DFT results

We ran PET-OMat-S (machine-learned potential) on CuPdBr6 [C2/m] (remark: doubtful: it includes the strain energy of another functional's geometry) and found that its E_form is -0.38 eV/atom. When Ba2Sc2O5 [P4/mmm] is calculated with DFT (PBEsol), the E_form is -3.24 eV/atom. When LaMg4Ag [Pmma] is calculated with DFT (r2SCAN), the E_form is -0.17 eV/atom. When PtB [P6_3/mmc] is calculated with DFT (r2SCAN), the E_form is 0.07 eV/atom. When Ru4Sr2SiGe3 [Amm2] is calculated with DFT (r2SCAN), the E_form is -0.60 eV/atom. When Al3PtZr3Si2 [P-62m] is calculated with DFT (r2SCAN), the E_form is -0.85 eV/atom. When GaFe2Si [Pm-3m] is calculated with DFT (r2SCAN), the E_form is -0.05 eV/atom. We ran DFT (r2SCAN) on Cr2Y2Si2C [C2/m] and found that its E_form is -0.59 eV/atom. We ran rVV10 on C4H10F4PbS2 [P2_1/c] and found that its E_form is -0.65 eV/atom. When CuMgLi2F6 [P4/mmm] is calculated with rev-vdW-DF2, the E_form is -2.59 eV/atom. We ran DFT (r2SCAN) on Hf2GaSi [P21/m] and found that its E_form is -0.76 eV/atom. We ran BEEF-vdW on tetragonal Fe2B and found that its E_form is -0.28 eV/atom. In the lab, it shows a formation enthalpy of -71 kJ/mol. We ran r2SCAN+rVV10 on C20H22Br2N2O2 [P-1] and found that its E_form is -0.18 eV/atom. When MnAuNi [I4mm] is calculated with PET-OMat-S (machine-learned potential) (remark: not the ground state), the E_form is -0.06 eV/atom. When Ni2CoFe3P6O24 [R3] is calculated with r2SCAN+U, the E_form is -1.99 eV/atom. We ran DFT (PBEsol) on Cu5Ba6O15 [R32] and found that its E_form is -1.56 eV/atom. We ran r2SCAN+rVV10 on C3S8 [P-1] and found that its E_form is 0.23 eV/atom. We ran MACE-MPA-0 (machine-learned potential) on Au4Ru4Mo3Ta [Imm2] and found that its E_form is 0.14 eV/atom. We ran DFT (r2SCAN) on NaLaSiO4 [Pnma] and found that its E_form is -3.16 eV/atom. When cubic perovskite ZnAgF3 is calculated with DFT (PBEsol), the E_form is -1.66 eV/atom. When CsAt [Pm-3m] is calculated with r2SCAN+rVV10, the E_form is -1.61 eV/atom. When Ga2ZnIr4Sc [P4/mmm] is calculated with DFT (r2SCAN), the E_form is -0.65 eV/atom. We ran DFT (PBEsol) on Al3PSb2 [P3m1] and found that its E_form is -0.20 eV/atom. When Mg3S2Te [Cm] is calculated with DFT (r2SCAN), the E_form is -1.40 eV/atom. When YC2O6 [I-42d] is calculated with DFT (r2SCAN), the E_form is -1.99 eV/atom. When RbPdRu2O8 [C2/m] is calculated with DFT (r2SCAN), the E_form is -0.95 eV/atom. We ran r2SCAN+rVV10 on Cs3AsBr6 [P2_1/c] and found that its E_form is -1.42 eV/atom. We ran hybrid DFT (HSE06) on YLa5As6 [C2/m] (remark: doubtful: it includes the strain energy of another functional's geometry) and found that its E_form is -1.82 eV/atom. We ran r2SCAN+rVV10 on VRb3TeSe3 [R3m] and found that its E_form is -1.15 eV/atom. When ZrLaSi3 [P6_3/mmc] is calculated with DFT (r2SCAN), the E_form is -0.75 eV/atom. When C7N [R3m] is calculated with DFT (r2SCAN), the E_form is 0.15 eV/atom. We ran DFT (r2SCAN) on GaZnTa4 [P4/mcc] and found that its E_form is -0.17 eV/atom.